The O(1s) photoemission peak of monoclinic silver carbonate (reference: IrO2, in space group 136) was studied in r²SCAN, where its binding energy from the valence band top equals 530.93 eV, its binding energy shift equals 0.93 eV, its initial state part of the shift equals -0.97 eV and its screening part of the shift equals 1.90 eV.
Within HSE06, the Ca(2p3/2) photoemission peak of Ca4AsNTe (space group Cmcm) is found to have a binding energy from the valence band top of 344.67 eV.
The Si(2p3/2) photoemission peak of zinc silicate phase II was studied in HSE06, where its binding energy from the valence band top equals 98.36 eV.
The Te(3d) photoemission peak of ordered Sn0.125Ge0.875Te (space group R3m) (reference: NiTe2, in space group 164) was studied in r²SCAN, where its binding energy from the valence band top equals 572.91 eV, its binding energy shift equals 0.29 eV, its initial state part of the shift equals -0.13 eV and its screening part of the shift equals 0.43 eV.